Calculated properties

1. Ca2Y2Al4O11 (Cm): DFT (r2SCAN) volume 10.9 Å³/atom
2. Tl₄BrCl₃ (Pmmm): r²SCAN+rVV10 volume 28.2 Å³/atom